First-principles data

When tetragonal Ga4MnNi3Y2 (P-4m2) is calculated with r²SCAN, the bulk elastic modulus is 109 GPa.